{"compound": "FeAu", "space_group": "P4/mmm", "method": "r²SCAN", "ρλ figure of merit along the worst transport axis [×10⁻¹⁶ Ω m²]": 10.4, "transport spin polarization [%]": 55}
{"compound": "monoclinic Ga2SeS", "space_group": "C2/m", "method": "HSE06+D3", "atomic volume [Å3/atom]": 23.7}
{"compound": "YLuO3/K0.5Na0.5NbO3 interface, (001) orientation, at the in-plane lattice constant of GdScO3", "method": "a dielectric-dependent hybrid + spin-orbit coupling", "ΔEv (YLuO3 relative to K0.5Na0.5NbO3) [eV]": 0.363, "theoretical band gap Eg of YLuO3 [eV]": 6.311, "theoretical band gap Eg of K0.5Na0.5NbO3 [eV]": 3.017}
{"compound": "orthorhombic LiTeI4", "space_group": "Cccm", "method": "r²SCAN+rVV10", "interband part of Im ε(ω) at a photon energy of 3 eV": 15, "interband part of Im ε(ω) at a photon energy of 5 eV": 0.31}
{"compound": "trigonal MgO2H2(0001) on cubic Cu2O(111)", "method": "r²SCAN+rVV10 with HSE06 band edges", "ΔEv (MgO2H2 relative to Cu2O) [eV]": -2.91, "ΔEc (MgO2H2 relative to Cu2O) [eV]": 1.68}
{"compound": "rhombohedral Mg2Ni3Ga", "space_group": "R-3m", "method": "r²SCAN", "transition temperature Tc calculated with μ* set to 0.10 [K]": 0.00, "transition temperature Tc calculated with μ* set to 0.16 [K]": 0.00}
{"compound": "hexagonal Mg6PdSb2", "space_group": "P-62m", "method": "r²SCAN", "principal component of the electric field gradient at the palladium site [×10²¹ V/m²]": 6.28, "asymmetry parameter η of the Pd EFG tensor": 0.00, "magnitude of e²qQ/h at the Pd site [MHz]": 100, "highest-frequency Pd NQR line [MHz]": 30.1, "principal component of the electric field gradient at the antimony site [×10²¹ V/m²]": -4.71, "asymmetry parameter η of the Sb EFG tensor": 0.00}
{"compound": "AlTi3N2 MAX phase (10-11)", "system": "top layer Ti (out of AlTiN), then N, Al (out of AlTiN), Ti, Ti, TiN (out of AlTiN) and N", "method": "r²SCAN", "work function Φ [eV]": 3.39}
{"compound": "monoclinic Sr3CuZn3 (20-1)", "space_group": "C2/m", "method": "RPBE", "RPBE ΔE_ads(*C) [eV]": 3.00}
{"compound": "tetragonal Cu2CrS4", "space_group": "P-42m", "method": "r²SCAN+rVV10", "B/G": 1.77, "longitudinal elastic wave velocity (vl) [km s⁻¹]": 3.95, "transverse acoustic velocity [km s⁻¹]": 2.24, "Debye sound velocity vD [km s⁻¹]": 2.49, "Debye temperature (ΘD) [K]": 274, "κ_min [W m-1 K-1]": 0.64}
{"compound": "orthorhombic HoAl", "space_group": "Pbcm", "method": "r²SCAN", "DOS at EF [per eV per atom]": 0.57}
{"compound": "tetragonal Fe8Ga", "space_group": "I4/mmm", "method": "r²SCAN", "remark": "44% if the elements aren't told apart", "dominant facet family's share of the equilibrium crystal shape (ECS) area [%]": 22}
{"compound": "Cu2CdSnTe4", "space_group": "I-42m", "system": "Se substituting for Te, 1 in 16", "method": "DFT-LDA", "remark": "doubtful: it includes the strain energy of another functional's geometry", "ΔE_sub [eV]": -0.25}
{"compound": "monoclinic Mg6Se5S (111)", "space_group": "C2/m", "system": "top layer Mg2Se2, then Mg2SeS", "method": "r²SCAN", "surface energy [J/m²]": 0.60}
{"compound": "corundum-type In2O3", "space_group": "R-3c", "system": "Mg on In's site", "method": "DD-RSH-CAM", "remark": "further charges may be stable", "charge-state transition level (0/1-) referenced to the VBM [eV]": 1.83, "charge-state transition level (0/1-) under the CBM [eV]": 1.87}
{"compound": "orthorhombic K3NbSe4", "space_group": "Pnma", "method": "r²SCAN+rVV10", "Bader partial charge averaged over K sites [e]": 0.82, "Bader partial charge averaged over Nb sites [e]": 1.69, "Bader partial charge averaged over Se sites [e]": -1.04}
{"compound": "monoclinic Hg5I2", "space_group": "C2/m", "method": "r²SCAN+rVV10", "compression modulus [GPa]": 22}
{"compound": "CuHg2InS4", "space_group": "Pmn21", "system": "Li on Hg's site", "method": "HSE", "charge-state transition level (0/1-) referenced to the VBM [eV]": 0.03, "charge-state transition level (0/1-) under the CBM [eV]": 0.69}
{"compound": "monoclinic Ca4AsBr5", "space_group": "C2/m", "method": "r²SCAN+rVV10", "C46 [GPa]": -2.0}
{"compound": "monoclinic CO2", "space_group": "C2", "system": "biaxial ε∥ = -1%, (001) plane", "method": "HSE06+BSE", "binding energy of the first direct exciton [eV]": 1.674, "lowest dipole-allowed exciton energy [eV]": 8.470, "refractive index n at 589 nm with electron-hole interaction": 1.696, "observed": "unstrained CO2 (solid, Pa-3): refractive index = 1.41 (at 589 nm)"}
{"compound": "tetragonal In2SnS", "space_group": "I-42d", "method": "r²SCAN+rVV10", "compression modulus [GPa]": 46}
{"compound": "orthorhombic Ca3MnN3", "space_group": "Cmcm", "system": "temp. 600 K", "method": "r²SCAN", "size of cubic forces relative to harmonic forces in per cent for classical thermal motion": 22, "percentage of the inverse lifetime of heat-carrying phonons due to four-phonon collisions": 14, "coherences' conductivity κC as a percentage of total lattice thermal conductivity": 13}
{"compound": "monoclinic Au3In2Ga", "space_group": "C2/c", "method": "r²SCAN", "PDOS(EF) of gold 5d orbitals per eV per atom of Au": 0.088, "PDOS(EF) of indium 5s orbitals per eV per atom of In": 0.18, "PDOS(EF) of indium 5p orbitals per eV per atom of In": 0.36, "PDOS(EF) of gallium 4s orbitals per eV per atom of Ga": 0.12, "PDOS(EF) of gallium 4p orbitals per eV per atom of Ga": 0.51}
{"compound": "orthorhombic BaLa2ScO5", "space_group": "Immm", "method": "r²SCAN", "barium 5p occupation number per atom": 5.9, "occupied Ba 5p band center relative to the Fermi level [eV]": -14.55, "lanthanum 5d occupation number per atom": 1.4, "occupied La 5d band center relative to the Fermi level [eV]": -4.88, "lanthanum 4f occupation number per atom": 0.2, "occupied La 4f band center relative to the Fermi level [eV]": -4.23}
{"compound": "orthorhombic MgInBr3", "space_group": "Pnma", "method": "r²SCAN", "calculated density [g/cc]": 4.28, "energy relative to competing phases [meV/atom]": 6, "cohesive energy [eV atom⁻¹]": 2.95}
{"compound": "LaSe2S", "space_group": "Cmcm", "method": "r²SCAN+rVV10", "interband part of Im ε(ω) at a photon energy of 3 eV": 1.9, "interband part of Im ε(ω) at a photon energy of 5 eV": 6.2}
{"compound": "hexagonal RbCdCl3", "space_group": "P6_3/mmc", "system": "biaxial ε∥ = -1.5%, (10-10) plane", "method": "HSE", "theoretical band gap Eg [eV]": 4.91}
{"compound": "hexagonal BaAg5(10-10) on a rhombohedral KLaS2(10-14) substrate", "method": "r²SCAN+rVV10", "minimum interfacial distance [Å]": 2.51, "interface dipole (ID) [eV]": 1.00}
{"compound": "monoclinic In3Ga3STe5", "space_group": "Cm", "system": "sheet, 2 layers thick", "method": "rVV10", "electron effective mass [m_0]": 0.31}
{"compound": "tetragonal AgCuAl2Te4 (101)", "space_group": "I-4", "system": "top layer Te, then Al, from the bulk band edges", "method": "r²SCAN+rVV10", "surface electron affinity (EA) [eV]": 3.62}
{"compound": "monoclinic Sn2TaSe6", "space_group": "C2/m", "method": "r²SCAN+rVV10", "D(EF) with spin-orbit interaction [per eV per atom]": 0.19}
{"compound": "monoclinic Te3Cl2", "space_group": "P2_1/c", "method": "r²SCAN+rVV10", "ΔHf [eV atom⁻¹]": -0.42, "observed": "formation enthalpy = -154 kJ/mol (298 K, e.m.f. of galvanic cells)"}